Calculated properties

1. Zn2Cu9Ba3 (space group #71): r²SCAN width of the hyperbolic region 0.00 eV, average imaginary part of the interband relative permittivity (800–2500 nm) 39
2. Sn2MgSb2 (space group #36): r²SCAN+rVV10 width of the hyperbolic region 0.00 eV, average imaginary part of the interband relative permittivity (800–2500 nm) 61
3. SrPdAuZn (space group R3m): r²SCAN width of the hyperbolic region 0.00 eV, average imaginary part of the interband relative permittivity (800–2500 nm) 40
4. Al8Mg3Ba3 (space group #71): r²SCAN width of the hyperbolic region 0.00 eV, average imaginary part of the interband relative permittivity (800–2500 nm) 32
5. Mg5Au4Ga4 (space group I4/m): r²SCAN width of the hyperbolic region 0.00 eV, average imaginary part of the interband relative permittivity (800–2500 nm) 69
6. Ba3SrZn8 (space group P3m1): r²SCAN width of the hyperbolic region 0.00 eV, average imaginary part of the interband relative permittivity (800–2500 nm) 41
7. Pt4ScSr2Ge3 (space group #115): r²SCAN width of the hyperbolic region 0.00 eV, average imaginary part of the interband relative permittivity (800–2500 nm) 34
8. La3NiAl4 (space group Pmmn): r²SCAN width of the hyperbolic region 0.00 eV, average imaginary part of the interband relative permittivity (800–2500 nm) 38
9. Ga3Pt2Ti3 (space group #189): r²SCAN width of the hyperbolic region 0.00 eV, average imaginary part of the interband relative permittivity (800–2500 nm) 51
10. LaSr3Si8 (space group #115): r²SCAN width of the hyperbolic region 0.00 eV, average imaginary part of the interband relative permittivity (800–2500 nm) 33
11. Ni6SbAs (space group #123): r²SCAN width of the hyperbolic region 0.00 eV, average imaginary part of the interband relative permittivity (800–2500 nm) 36
12. WVTi (space group #74): r²SCAN width of the hyperbolic region 0.00 eV, average imaginary part of the interband relative permittivity (800–2500 nm) 46
13. SnPt2MgBa (space group #119): r²SCAN width of the hyperbolic region 0.00 eV, average imaginary part of the interband relative permittivity (800–2500 nm) 31
14. AlCu4Si (space group #63): r²SCAN width of the hyperbolic region 0.00 eV, average imaginary part of the interband relative permittivity (800–2500 nm) 33
15. PtRh2Mg3Y2La (space group #38): r²SCAN width of the hyperbolic region 0.00 eV, average imaginary part of the interband relative permittivity (800–2500 nm) 43
16. Cu4NiSc5 (space group #123): r²SCAN width of the hyperbolic region 0.00 eV, average imaginary part of the interband relative permittivity (800–2500 nm) 18